First-principles data

compound  symmetry  functional  result
K2PtI6  Fm-3m  r²SCAN with spin-orbit coupling  spin splitting at the bottom of the conduction band with the r2SCAN meta-GGA 0.000 meV; r2SCAN spin splitting at the valence band maximum 0.000 meV; linear-in-k spin-splitting parameter of the conduction band edge from r²SCAN 0.00 eV Å; VBM k-linear spin-splitting strength (r2SCAN+SOC) 0.00 eV Å
Ba₂CdAs₂  Cmc2₁, no. 36  r²SCAN with spin-orbit coupling  spin splitting at the bottom of the conduction band with the r2SCAN meta-GGA 0.000 meV; αR (CBM, r2SCAN) 0.08 eV Å; single-axis share of the spin texture at the conduction band minimum in r²SCAN 53 %; r2SCAN overall share of conduction-band-edge spins along a single axis 53 %; valley splitting energy at the top of the valence band with the r2SCAN meta-GGA 0.000 meV
IrPSe  Pmn2₁, no. 31  r²SCAN with spin-orbit coupling  spin splitting at the bottom of the conduction band with the r2SCAN meta-GGA 122 meV; r2SCAN spin splitting at the valence band maximum 9 meV; valley splitting energy at the top of the valence band with the r2SCAN meta-GGA 0.000 meV
chalcopyrite lithium aluminum telluride  -  r²SCAN with spin-orbit coupling  spin splitting at the bottom of the conduction band with the r2SCAN meta-GGA 0.000 meV; αR (CBM, r2SCAN) 0.00 eV Å; valley splitting energy at the top of the valence band with the r2SCAN meta-GGA 0.000 meV